DFT results

When MgCeKBr6 (space group P-31c, no. 163) is calculated with r2SCAN+U, the site moments (Ce) is 1.01 μB. When Pd8Zr (space group I4/mmm, no. 139) is calculated with r2SCAN+rVV10, the energy of formation is -0.5 eV/atom. We ran DFT-r2SCAN on Sc3Ni2Ga (space group P4/mmm) and found that its resistivity rise at 300 K is 0.35 % per K, its resistivity at 77 K is 4.4 μΩ cm, its resistivity of 8nm wire along best of three axes at 300 K is 23 μΩ cm, its current weighted mean free path at 300 K is 4.9 nm, its Drude lifetime at 300 K is 8.8 fs and its electronic thermal conductivity by Wiedemann Franz at 300 K is 32 W/(m K). We ran DFT-r2SCAN on Ca2MnGe2 (space group C2/m) and found that its bulk modulus is 55 GPa. We ran LDA (VWN) on SnFe3Ge2 (space group P6/mmm) (-1.5% uniaxial strain along [11-20]) and found that its density of states within about 0.2 eV of the Fermi level is 1.111 states/eV per atom, its spin polarisation near the Fermi level is -56.70 % and its largest spin moment on one atom is 1.362 μB. When substitutional Ge on the Al site (Ge_Al) in aluminum antimonide (substitution level 1/27) is calculated with r2SCAN+rVV10 (remark: doubtful), the substitution energy is 1.4 eV. We ran r2SCAN shifted to the HSE06 gap + spin-orbit coupling on Cs3Tl(SO4)2 (space group P-3m1) and found that its refractive index at long wavelengths is 1.66, its electronic permittivity is 2.76, its refractive index at 589 nm is 1.68, its birefringence at long wavelengths is 0.007, its birefringence at 589 nm is 0.008 and its Abbe number is 50. We ran DFT-r2SCAN on Al2CuAgSe4 (space group I-42m, no. 121) and found that its vibrational free energy (50 K) is 32 meV/atom, its vibrational free energy (100 K) is 27 meV/atom, its vibrational free energy (200 K) is 6 meV/atom, its vibrational free energy (298 K) is -26 meV/atom, its vibrational free energy (600 K) is -166 meV/atom and its vibrational free energy (1000 K) is -411 meV/atom. When Pu2MgK3O9 (space group Cm, no. 8) is calculated with r2SCAN+U, the net spin moment (with spin-orbit coupling) is 0.91 μB per formula unit. We ran DFT-HSE06 on LiIn2TiCl6 (space group P-1) and found that its calculated band gap is 2.5 eV. When KRb5I6 (space group C2/m, no. 12) is calculated with r2SCAN+rVV10, the mean Bader basin volume (Rb) is 30.6 Å³, the mean Bader basin volume (K) is 23.8 Å³ and the mean Bader basin volume (I) is 64.4 Å³. When SnBa2Ge2 (space group Cmmm, no. 65) is calculated with DFT-r2SCAN, the absorption of a small sphere in water (400 to 700 nm) is 16 μm²/μm³ and the absorption of a small sphere in water (700 to 1350 nm) is 9.6 μm²/μm³. When KAsO3 (space group P-1) is calculated with DFT-HSE06, the calculated band gap is 5.4 eV. When Cs2HBr (space group R3m, no. 160) is calculated with r2SCAN+rVV10 shifted to the HSE06 gap, the onset of direct absorption at 1 per μm is 4.07 eV, the calculated onset above band gap is 0.11 eV, the onset of direct absorption at 10 per μm is 4.75 eV, the direct absorption at 589 nm is 0.00 per μm and the efficiency of an ideal solar cell 0.5 μm thick by direct absorption is 0.0 %. When the In vacancy (V_In) in InMgCuTe3 (space group Cm, no. 8) is calculated with r2SCAN+rVV10 with HSE06 band edges, the unpaired electrons (charge -2) is 1 and the unpaired electrons (charge -3) is 0.00. When a-Te-Si-Ge-As (20 at.% Si, 19 at.% Ge and 15 at.% As, balance Te) is calculated with r2SCAN with HSE06's shift (remark: a learned potential made the glass; this method failed a lab check: Tauc gap, between like materials), the calculated Tauc gap is 0.570 eV. When Gd2Au2Sn (space group P4/mbm) is calculated with DFT-r2SCAN, the volume is 24 Å³/atom. We ran DFT-HSE06 on substitutional Cl on the O site (Cl_O) in a-Al3NO3 (average over sites) (remark: this method missed its lab check in oxides; a learned potential made the glass; only 1 of 6 sites gave a value) and found that its vertical level above valence band (charge 0 to +1) is 1.88 eV and its vertical level below conduction band (charge 0 to +1) is 2.79 eV. We ran DFT-r2SCAN on YAcCu2Ge2 (space group P-3m1) and found that its quadrupole coupling size (Cu) is 39.8 MHz, its highest NQR line (Cu) is 19.9 MHz, its field gradient Vzz (Ge) is -0.44 ×10²¹ V/m², its field gradient's asymmetry (Ge) is 0.00, its quadrupole coupling size (Ge) is 2.08 MHz and its highest NQR line (Ge) is 0.346 MHz. When substitutional Sr on the La site adjacent to substitutional Sr on the La site (Sr_La–Sr_La) in A-type lanthana is calculated with PBE0, the binding energy (positive if they attract) (Sr_La(-1) + Sr_La(-1) → Sr_La–Sr_La(-2)) is -0.09 eV. When Zr2AgAuZn2 (space group P-6m2) is calculated with DFT (LDA), the density of states within about 0.2 eV of the Fermi level is 0.589 states/eV per atom. We ran DFT-r2SCAN on Au2ScCa (space group P4/mmm, no. 123) and found that its mean Bader charge (Ca) is 1.38 e, its mean Bader charge (Sc) is 1.66 e and its mean Bader charge (Au) is -1.52 e. When indium monosulfide (space group R3m, no. 160) is calculated with r2SCAN and r2SCAN+rVV10, the static permittivity is 9. We ran DFT-HSE06 on an O self-interstitial (O_i) in Bi2GeO5 (space group Cmc21, no. 36) (remark: further charges may be stable) and found that its transition level above valence band (+2/0) is 0.70 eV, its transition level below conduction band (+2/0) is 3.09 eV, its transition level above valence band (0/-2) is 1.47 eV and its transition level below conduction band (0/-2) is 2.32 eV.